crystal  space group  theory  result
BiMoN₂  R-3m  PBEsol  volume of the conventional unit cell (hexagonal axes, 12 atoms) 160.8 Å³
Ni₂In₃  P-3m1  MACE-MPA-0 (machine-learned potential)  volume of the conventional unit cell (Z = 1) 91.34 Å³
wurtzite mercuric telluride  -  PET-OMAD-S (machine-learned potential)  volume of the unit cell (4 atoms) 138.5 Å³
cubic BZO  -  MS2  volume of the unit cell 74.00 Å³; number of formula units Z 1